[r2SCAN + SOC] rhombohedral RbPt2Se3 (space group R-3m, rhombohedral) (remark: The undoped crystal's own electrons and holes change the coefficient by 10 μV/K or more up to 10¹⁹ per cm³ at 900 K, and the second set's often at heavier doping and lower temperature too. Those values, of which some even have their sign reversed, hang on the gap, and on giving electrons and holes the same relaxation time. r2SCAN usually makes a gap too narrow. HSE06 gives these bands a gap of 1.53 eV): undoped electrical conductivity over relaxation time along the a axis at 600 K = 0.0011 ×10¹⁸ per Ω m s, undoped electrical conductivity over relaxation time along the a axis at 900 K = 0.047 ×10¹⁸ per Ω m s, intrinsic σ/τ along c at 600 K = 0.00053 ×10¹⁸ per Ω m s, intrinsic σ/τ along c at 900 K = 0.021 ×10¹⁸ per Ω m s
[r2SCAN] Li2PbIrCl8 (space group P2/m): E_f = -1.23 eV atom⁻¹